formula & space group & case & experimental value & theory & remark & theoretical band gap [eV] \\
\hline
C5H9NOS & P21/c & - & - & hybrid DFT (HSE06) & - & 5.05 \\
Np1 O10 Ta3 & Fddd, #70 & - & - & hybrid DFT (HSE06) & - & 4.05 \\
Pb1 S1 Se1 Sn1 & R3m, #160 & - & - & DFT-LDA & - & 0.28 \\
Cl6 Cs2 In1 Li1 & P$\bar{3}$m1, #164 & - & - & HSEsol & - & 4.94 \\
Cd1 O6 Pt1 Sr3 & C2/c, #15 & cell parameters taken from Sr$_3$CuPtO$_6$ & - & GW (G₀W₀@r2SCAN) & - & 3.80 \\
F7 Sb2 & P2$_1$/m, #11 & - & - & hybrid DFT (HSE06) & - & 5.35 \\
Hf2 K2 S5 & C2/c, #15 & - & - & hybrid DFT (HSE06) & - & 3.07 \\
ilmenite-type manganese metastannate & R$\bar{3}$, #148 & - & - & hybrid DFT (HSE06) & - & 2.45 \\
Ta$_2$O$_5$ (tantalum pentoxide) & C2, #5 & - & Ta2O5 (phase not stated): band gap = 4.0 eV & GW (G₀W₀@HSE06) & - & 4.36 \\
Cd1 Hg2 Te4 Zn1 & I$\bar{4}$, #82 & - & - & DD-RSH-CAM & - & 0.89 \\
Co1 Cu2 Ir1 S4 & Pm, #6 & - & - & r2SCANh & doubtful & 1.50 \\
orthorhombic indium tungstate & - & (001) in-plane biaxial strain of +3%, no out-of-plane cell relaxation & - & hybrid DFT (HSE06) & - & 5.84 \\
β-AgVO3 & C2/m & - & - & hybrid DFT (HSE06) & - & 3.32 \\
Br1 H2 La1 & R$\bar{3}$m, #166 & - & - & HSE06+D3(BJ) & - & 3.18 \\
MoN2F4 & P-1 & - & - & hybrid DFT (HSE06) & - & 2.32 \\
Ag4 Sn2 Sr3 & C2/m, #12 & - & - & DFT (r2SCAN) & - & 0.00 \\
Pt1 Si2 & Fm$\bar{3}$m, #225 & - & - & hybrid DFT (HSE06) & - & 0.00 \\
beta-K2SO4-type cesium selenate & - & - & - & hybrid DFT (HSE06) & - & 6.08 \\
K2NaTaTe4 & I-42m & - & - & hybrid DFT (HSE06) & - & 1.71 \\
Br8 In2 Pa1 Rb1 & P2/m, #10 & - & - & r2SCAN+rVV10 & - & 0.76 \\
3R-LaCuO$_2$ & - & - & - & hybrid DFT (HSE06) & - & 3.87 \\
As7 Ga6 In1 & R3m, #160 & - & - & PBEsol+D3 & doubtful: the gap is so narrow that the bands may be crossed or inverted & 0.09 \\
Al2 Pd2 Rh1 & Cmmm, #65 & - & - & DFT (r2SCAN) & - & 0.00 \\
Ba1 Ga2 Ge2 & Cmcm, #63 & - & - & DFT (r2SCAN) & - & 0.00 \\
Pd12Ag6Hg14Cd15S10 & P-4m2 & - & - & hybrid DFT (HSE06) & - & 0.00 \\
Bi4 O9 Sc2 & C2/m, #12 & - & - & revTPSS & - & 1.05 \\
Al4 As5 Ga1 & Imm2, #44 & - & - & DFT-LDA & - & 1.34 \\
O3 Os1 Pb1 & Fd$\bar{3}$m, #227 & - & - & hybrid DFT (HSE06) & - & 0.00 \\
Ag2 Nb1 Ta1 Te5 & P1, #1 & - & - & r2SCAN+rVV10 & - & 0.00 \\
Al3 Ba2 O6 & I$\bar{4}$3m, #217 & - & - & DD-r2SCANH with spin-orbit coupling & - & 0.64 \\
Ba1 Ga2 N4 Si1 & I$\bar{4}$2m, #121 & - & - & hybrid DFT (HSE06) & - & 1.41 \\
Be1 Hg3 Te4 & P$\bar{4}$3m, #215 & - & - & hybrid DFT (HSE06) & - & 0.93 \\